Compound; Theory; Remark; Result
TaN(10-11) (P-62m) on a Ti5Al2C3(0001) substrate; r2SCAN+rVV10; -; "work of separation 4.06 J/m^2; minimum interfacial distance 1.92 Å; Φ(TaN) − Φ(Ti5Al2C3) -0.860 eV"
Zr2Ni(110) on a cubic CdSe(100) substrate; r2SCAN+rVV10; this method failed a lab check: work of separation; work of separation 2.57 J/m^2
Pnma MoO3(100) on P2/c Lu2WO6(100); r2SCAN+rVV10; -; "work of separation 0.62 J/m^2; minimum interfacial distance 2.29 Å; interface dipole potential 0.01 eV"
Sr-terminated SrZrO3(101) (orthorhombic perovskite structure)–TiN(001) interface; r2SCAN+rVV10; this method failed a lab check: a work of adhesion's change between two substrates; "work of separation 1.00 J/m^2; adhesion energy Wad (capped at twice the metal's surface energy) 1.00 J/m^2; Young contact angle θY 116 °"
GaSb(110) on an AlNbO4(110) substrate; r2SCAN+rVV10; -; "work of separation 0.532 J/m^2; minimum interfacial distance 2.01 Å; interface dipole potential 0.212 eV"
Pr(0001) on a BAs(110) substrate; r2SCAN+rVV10; this method failed a lab check: work of separation; work of separation 2.35 J/m^2
MoP(0001) on a TiTe2(0001) substrate, lattice match 2; r2SCAN+rVV10; -; "work of separation 2.16 J/m^2; minimum interfacial distance 2.62 Å; Φ(MoP) − Φ(TiTe2) -0.820 eV"
AlInN2(010) [wurtzite (10-10)] on a ZrS2(0001) substrate; r2SCAN+rVV10; -; "work of separation 0.620 J/m^2; minimum interfacial distance 2.57 Å; interface dipole potential -0.397 eV"
P63/m Ba4Ta2O9(0001) on R-3m GaGeTe(0001); r2SCAN+rVV10; -; "work of separation 0.19 J/m^2; minimum interfacial distance 3.55 Å; interface dipole potential -0.51 eV"
Pm-3m MgAg(100) on I41/amd Zr9S2(001); r2SCAN+rVV10; -; "work of separation 2.87 J/m^2; minimum interfacial distance 2.82 Å; Φ(MgAg) − Φ(Zr9S2) 0.56 eV"
Mo3Ga(100) on a rhombohedral Al2O3(01-12) substrate; r2SCAN+rVV10; this method failed a lab check: work of separation; work of separation 1.89 J/m^2
Ti-terminated Ti2SC(0001) (211 MAX structure)–Cr(110) interface; r2SCAN+rVV10; -; "work of separation 4.55 J/m^2; adhesion energy Wad (capped at twice the metal's surface energy) 4.55 J/m^2; Young contact angle θY 63.2 °; film–substrate separation 2.42 Å"
PtCoO2(01-12) on a ZnGeP2(101) substrate; r2SCAN+rVV10; this method failed a lab check: work of separation; work of separation 1.60 J/m^2
V3Ge(100) on a TbTe(100) substrate; r2SCAN+rVV10; -; "work of separation 1.78 J/m^2; minimum interfacial distance 2.76 Å; Φ(V3Ge) − Φ(TbTe) 1.05 eV"
P-6m2 NbN(10-10) on Fm-3m K2SiF6(111); r2SCAN+rVV10; this method failed a lab check: work of separation; work of separation 0.31 J/m^2
LaMg3(100) on a PtP2(100) substrate; r2SCAN+rVV10; this method failed a lab check: work of separation; work of separation 2.57 J/m^2